First-principles data

Calculations on ScGeSbO6 (space group P42nm) with r²SCAN yield an electron Frohlich coupling of 1.35, an electron polaron binding of 112 meV, an electron polaron mass of 0.48 m_e, a hole Frohlich coupling of 2.88, a hole polaron binding of 245 meV and a hole polaron mass of 3.2 m_e. Calculations on Mn7FeO10Cl3 (space group Fm-3m) with r2SCAN+U yield a gap slope with pressure of 19.5 meV/GPa, a calculated gap slope with log volume of -2.64 eV, a calculated least direct gap slope with log volume of -2.72 eV, a log moment slope with log volume of 0.23 and a hydrostatic bulk modulus of 136 GPa. With r²SCAN, we obtain for U2LiRbS5 (space group I4/mcm, No. 140) (300 K) a frequency below which heat is carried (50%) of 37 cm-1 and a frequency below which heat is carried (90%) of 136 cm-1. Calculations on WP4O12 (space group C2/c, No. 15) with r2SCAN+U yield a Neel temperature of 1.4 K, a mean field temperature of 3.3 K, a Curie Weiss temperature of -3.1 K, a magnon bandwidth of 0.86 meV, a fastest magnon speed of 0.63 km/s and a slowest magnon speed of 0.02 km/s. With r2SCAN+rVV10, we obtain for Cs2SnCl6(110) covered by MnO2(100) a work of separation of 0.140 J/m², a shortest distance across of 3.12 Å and an interface dipole of 0.185 eV. Calculations on AuCuS4 (space group P2/c, No. 13) with r²SCAN yield a mean electron effective mass of 0.44 electron masses. With GGA-PBEsol, we obtain for Ag3TiF7 (space group Cm) a calculated band gap of 1.64 eV. Calculations on a K self-interstitial (K_i) in Sc2KF7 (space group Cmmm, No. 65) with r2SCAN with HSE06 band edges (remark: further charges may be stable) yield a zero phonon line (hole capture at charge 0) of 6.82 eV, a relaxation energy (hole capture at charge 0) of 1.49 eV, a mean phonon energy (hole capture at charge 0) of 64 meV, a lower bound on the Huang Rhys factor (hole capture at charge 0) of 23.3, a classical barrier to nonradiative capture (hole capture at charge 0) of 4.78 eV and an emission peak if radiative (hole capture at charge 0) of 5.33 eV. Calculations on monoclinic TaLaO4 with r²SCAN yield a field gradient Vzz (La) of 17.1 ×10²¹ V/m², a field gradient's asymmetry (La) of 0.22, a quadrupole coupling size (La) of 85.0 MHz, a highest NQR line (La) of 18.1 MHz, a field gradient Vzz (Ta) of 10.7 ×10²¹ V/m² and a field gradient's asymmetry (Ta) of 0.53. With r2SCAN with HSE06 band edges, we obtain for a N self-interstitial (N_i) in Hf2ON2 (space group I4/mmm, No. 139) (remark: further charges may be stable) a transition level above valence band (+3/+1) of 0.43 eV, a transition level below conduction band (+3/+1) of 2.59 eV, a transition level above valence band (+1/0) of 0.48 eV, a transition level below conduction band (+1/0) of 2.55 eV, a transition level above valence band (0/-1) of 1.43 eV and a transition level below conduction band (0/-1) of 1.59 eV. With r²SCAN, we obtain for Au3LaCa2 (space group Cmmm, No. 65) a shear modulus of 24.2 GPa, a Young's modulus of 64.3 GPa, a Poisson ratio of 0.33, a density of 9.10 g/cm³, a hydrostatic bulk modulus of 61.3 GPa and a universal anisotropy index of 0.05. With HSE, we obtain for ordered Hg0.5Zn0.5O (space group Pna21, No. 33) a calculated band gap of 2.65 eV.